Simulation summary

DFT (PBEsol) predicts that MgZn3SeS2Te (Amm2) has a unit cell volume of 367.0 Å³ and a number of atoms in the cell of 16. PET-OMat-S (machine-learned potential) predicts that LiLuNiGe (F-43m, no. 216) has a unit-cell volume (16 atoms) of 238.4 Å³ and a volume per atom of 14.90 Å³. HSE06 hybrid DFT predicts that AlAsSSe3 (P1) has a unit cell volume (Z = 1) of 165.6 Å³ and a volume per atom of 27.60 Å³. DFT-LDA predicts that CuAu-ordered GaAlAs2 (P-4m2) has a volume of the conventional unit cell of 89.86 Å³ and a number of formula units Z of 1. r2SCAN+rVV10 predicts that GeB2O3F2 (P31m, no. 157) has a conventional cell volume (8 atoms) of 76.88 Å³. B3LYP predicts that CsErZnTe3 (Cmcm, no. 63) has a volume of the conventional unit cell (24 atoms) of 941.3 Å³. WC predicts that Ni9InSb2 (P-3m1, no. 164) has a unit cell volume (12 atoms) of 150.3 Å³. rSCAN predicts that LiScTe2 (P-3m1, no. 164) has a unit cell volume (Z = 1) of 103.9 Å³ and a volume per atom of 25.99 Å³. DFT-LDA gives Sn3GeO8 (R-3, no. 148) a unit cell volume (hexagonal axes) of 365.8 Å³ and a number of formula units Z of 3. DFT (PBE) gives AuVO2 (R-3m, no. 166) a unit cell volume (hexagonal axes) of 193.1 Å³, a number of atoms in the cell of 12 and a volume per atom of 16.09 Å³. r2SCAN meta-GGA gives Ca3Au2Hg2Sb4 (P-3m1, no. 164) a unit cell volume (Z = 1) of 299.6 Å³. BEEF-vdW predicts that D022 TiAl3 (I4/mmm) has a volume of the conventional unit cell of 126.7 Å³ and a number of formula units Z of 2. r2SCAN+rVV10 gives ScH2Br (R-3m, no. 166) a cell volume V (hexagonal axes) of 314.9 Å³, a number of atoms in the cell of 24 and a volume per atom of 13.12 Å³. r2SCAN meta-GGA gives K2HAsO4 (P21) a cell volume of 258.4 Å³ and a number of atoms in the cell of 16. r2SCAN meta-GGA predicts that MoO3 (C2) has a volume of the unit cell (96 atoms) of 1428 Å³. r2SCAN meta-GGA predicts that DyNiB4 (I4/mmm) has a cell volume V (48 atoms) of 477.6 Å³. r2SCAN meta-GGA predicts that lanthanum fluoride (P63/mmc, no. 194) has a volume of the conventional unit cell of 110.0 Å³, a number of formula units Z of 2 and a volume per atom of 13.75 Å³. r2SCAN+rVV10 gives AgAuAs2Te2 (P21/c, no. 14) a unit cell volume (24 atoms) of 616.8 Å³ and a volume per atom of 25.70 Å³. r2SCAN+SOC gives YZnIn5 (P4/mmm, no. 123) a unit cell volume (7 atoms) of 169.7 Å³ and a volume per atom of 24.25 Å³. vdW-DF3-opt1 gives CsNaTe (P-6m2, no. 187) a unit cell volume of 123.4 Å³ and a number of atoms in the cell of 3. EAM (force field) predicts that CoPtCu5 (Cm, no. 8) has a unit cell volume of 168.5 Å³ and a number of formula units Z of 2. DFT (PBEsol) predicts that ordered CdS0.5Te0.5 (P3m1, no. 156) has a unit cell volume (4 atoms) of 117.2 Å³ and a volume per atom of 29.30 Å³. r2SCAN meta-GGA predicts that LaMnFeGe2 (I-4m2) has a cell volume (10 atoms) of 191.1 Å³. r2SCANh gives SnGe (P21/m) a unit cell volume of 227.5 Å³ and a number of atoms in the cell of 8. r2SCAN meta-GGA gives CsAgF3 (I4/mcm, no. 140) a unit cell volume (Z = 4) of 349.5 Å³. MACE-MPA-0 (machine-learned potential) predicts that La4Pt4SbP3 (Imm2, no. 44) has a cell volume V of 538.5 Å³, a number of formula units Z of 2 and a volume per atom of 22.44 Å³. CAM-B3LYP predicts that Na2NiO3 (C2/m, no. 12) has a unit cell volume of 236.6 Å³ and a number of formula units Z of 4. DFT (PBEsol) gives HfMnIrSn (F-43m, no. 216) a volume of the unit cell of 252.0 Å³ and a number of formula units Z of 4. r2SCAN meta-GGA predicts that Mg2Pt3Si (R-3m, no. 166) has a cell volume V (hexagonal axes) of 288.3 Å³ and a number of atoms in the cell of 18. DFT (PBE) predicts that Hf3Mo3C4Si2 (P-3m1, no. 164) has a volume of the conventional unit cell of 157.8 Å³ and a number of formula units Z of 1. DFT (PBEsol) gives Ta5Sb (P-62m, no. 189) a unit cell volume of 109.8 Å³ and a number of atoms in the cell of 6. DFT (PBEsol) predicts that BaNi2P2 (I4/mmm, no. 139) has a volume of the conventional unit cell (10 atoms) of 176.5 Å³.